Computed values

Compound  Space group  Functional  Result
MgNiGa6  R-3m, #166  r²SCAN  quadrupole coupling size (Ni) 3.98 MHz; highest NQR line (Ni) 1.99 MHz; field gradient Vzz (Ga) -11.5 ×10²¹ V/m²; field gradient's asymmetry (Ga) 0.14; quadrupole coupling size (Ga) 47.4 MHz; highest NQR line (Ga) 23.8 MHz
Na2Pb3ZrS6  C2/m, #12  r²SCAN  quadrupole coupling size (Zr) 21.4 MHz; highest NQR line (Zr) 6.41 MHz
Mo2Ir3Zn  P4/mmm, #123  r²SCAN  quadrupole coupling size (Zn) 0.560 MHz; highest NQR line (Zn) 0.168 MHz
LiSbO3  Pnna  r²SCAN  quadrupole coupling size (Sb) 73.0 MHz; highest NQR line (Sb) 21.5 MHz
BaCu2Sn2  C2/m  r²SCAN  quadrupole coupling size (Cu) 18.3 MHz; highest NQR line (Cu) 9.23 MHz; field gradient Vzz (Sn) -21.9 ×10²¹ V/m²; field gradient's asymmetry (Sn) 0.71
MnPtAuZn  I-4m2, #119  r²SCAN  quadrupole coupling size (Zn) 0.676 MHz; highest NQR line (Zn) 0.203 MHz
CsLaHgTe3  Cmcm, #63  r2SCAN+rVV10  quadrupole coupling size (La) 21.4 MHz; highest NQR line (La) 4.57 MHz
K4Na2BiSb  P-6m2, #187  r2SCAN+rVV10  quadrupole coupling size (Sb) 0.153 MHz; highest NQR line (Sb) 0.046 MHz
RbCuCdO2  P2/c, #13  r²SCAN  quadrupole coupling size (O) 1.26 MHz; highest NQR line (O) 0.334 MHz
Sr2Cu3AlGe4  P-4m2, #115  r²SCAN  quadrupole coupling size (Al) 3.89 MHz; highest NQR line (Al) 1.17 MHz
La3MgCu2  P4/mmm, #123  r²SCAN  quadrupole coupling size (Cu) 1.37 MHz; highest NQR line (Cu) 0.687 MHz
CaNi2O4  Pbcm, #57  r2SCAN+U  quadrupole coupling size (Ni) 12.9 MHz; highest NQR line (Ni) 7.37 MHz
MnGeSe3  P21/m, #11  r2SCAN+rVV10  quadrupole coupling size (Ge) 7.15 MHz; highest NQR line (Ge) 1.18 MHz
Li6CeU2N6  P-3  r²SCAN  quadrupole coupling size (N) 0.437 MHz; highest NQR line (N) 0.419 MHz
LaPd2Ga  Pnma, #62  r²SCAN  quadrupole coupling size (Pd) 134 MHz; highest NQR line (Pd) 35.8 MHz; field gradient Vzz (Ga) 6.11 ×10²¹ V/m²; field gradient's asymmetry (Ga) 0.03; quadrupole coupling size (Ga) 25.2 MHz; highest NQR line (Ga) 12.6 MHz
SrCuTiSe3  Cmcm, #63  r²SCAN  quadrupole coupling size (Cu) 0.422 MHz; highest NQR line (Cu) 0.224 MHz; field gradient Vzz (Ti) -5.54 ×10²¹ V/m²; field gradient's asymmetry (Ti) 0.87; quadrupole coupling size (Ti) 33.1 MHz; highest NQR line (Ti) 6.52 MHz
ZrCuZn3  P21/m, #11  r²SCAN  quadrupole coupling size (Cu) 10.6 MHz; highest NQR line (Cu) 5.28 MHz
C22H24Cl2Cu2F2N4O12  P-1  r2SCAN+rVV10  quadrupole coupling size (Cl) 0.975 MHz; highest NQR line (Cl) 0.488 MHz; field gradient Vzz (F) 27.7 ×10²¹ V/m²; field gradient's asymmetry (F) 0.12
ScGe  Pnma, #62  r²SCAN  quadrupole coupling size (Ge) 40.2 MHz; highest NQR line (Ge) 6.70 MHz
KAg2BiCl6  R3, #146  r2SCAN+rVV10  quadrupole coupling size (Bi) 22.2 MHz; highest NQR line (Bi) 3.70 MHz
La3N2Cl  P63/mmc, #194  r²SCAN  quadrupole coupling size (Cl) 5.19 MHz; highest NQR line (Cl) 2.59 MHz
ScTiSb  P4/nmm, #129  r²SCAN  quadrupole coupling size (Ti) 8.61 MHz; highest NQR line (Ti) 1.84 MHz; field gradient Vzz (Sb) 0.84 ×10²¹ V/m²; field gradient's asymmetry (Sb) 0.65; quadrupole coupling size (Sb) 11.0 MHz; highest NQR line (Sb) 3.07 MHz
HfZrZn2Ga  Amm2, #38  r²SCAN  quadrupole coupling size (Zr) 30.3 MHz; highest NQR line (Zr) 8.95 MHz; field gradient Vzz (Ga) 6.27 ×10²¹ V/m²; field gradient's asymmetry (Ga) 0.96; quadrupole coupling size (Ga) 25.9 MHz; highest NQR line (Ga) 14.8 MHz
Pb2InGaS5  Cmc21  r²SCAN  quadrupole coupling size (Ga) 18.3 MHz; highest NQR line (Ga) 9.33 MHz
HfZrAl  P63/mmc, #194  r²SCAN  quadrupole coupling size (Zr) 12.9 MHz; highest NQR line (Zr) 3.86 MHz; field gradient Vzz (Al) 0.72 ×10²¹ V/m²; field gradient's asymmetry (Al) 0.00; quadrupole coupling size (Al) 2.55 MHz; highest NQR line (Al) 0.764 MHz
Na2CaVO(PO4)2  Pnma, #62  r2SCAN+U  quadrupole coupling size (Ca) 3.37 MHz; highest NQR line (Ca) 0.691 MHz; field gradient Vzz (V) -3.23 ×10²¹ V/m²; field gradient's asymmetry (V) 0.38; quadrupole coupling size (V) 4.06 MHz; highest NQR line (V) 0.858 MHz
Hf2RuAl3  R-3m  r²SCAN  quadrupole coupling size (Ru) 46.5 MHz; highest NQR line (Ru) 14.0 MHz; field gradient Vzz (Al) -1.79 ×10²¹ V/m²; field gradient's asymmetry (Al) 0.10; quadrupole coupling size (Al) 6.34 MHz; highest NQR line (Al) 1.90 MHz
Li2SrSiTe4  I-42m, #121  r2SCAN+rVV10  quadrupole coupling size (Sr) 7.59 MHz; highest NQR line (Sr) 1.27 MHz; field gradient Vzz (Si) 0.36 ×10²¹ V/m²; field gradient's asymmetry (Si) 0.00; field gradient Vzz (Te) 46.4 ×10²¹ V/m²; field gradient's asymmetry (Te) 0.14
Ba2La4Sb3N2  I4/mmm, #139  r2SCAN+rVV10  quadrupole coupling size (La) 127 MHz; highest NQR line (La) 26.9 MHz; field gradient Vzz (N) 1.95 ×10²¹ V/m²; field gradient's asymmetry (N) 0.00; quadrupole coupling size (N) 0.961 MHz; highest NQR line (N) 0.721 MHz
Cu2O  I41/amd, #141  r²SCAN  quadrupole coupling size (O) 5.67 MHz; highest NQR line (O) 1.70 MHz
SrMgPd2Ge2  P-3m1, #164  r²SCAN  quadrupole coupling size (Mg) 6.88 MHz; highest NQR line (Mg) 2.06 MHz; field gradient Vzz (Pd) 2.60 ×10²¹ V/m²; field gradient's asymmetry (Pd) 0.00; quadrupole coupling size (Pd) 41.4 MHz; highest NQR line (Pd) 12.4 MHz
La2CoRhN  P4/mmm, #123  r²SCAN  quadrupole coupling size (N) 0.403 MHz; highest NQR line (N) 0.302 MHz